Q: What does DFT-r2SCAN give for Mg2InGa6 [Immm] (remark: metallic, and in good metals electrons carry most of the heat)?
A: The B/G is 2.22, the longitudinal elastic wave velocity (v_l) is 4.05 km/s, the transverse speed of sound is 2.15 km/s, the average sound velocity is 2.40 km/s, the Debye temperature (Θ_D) is 264 K and the minimum lattice thermal conductivity κ_min is 0.63 W/m·K.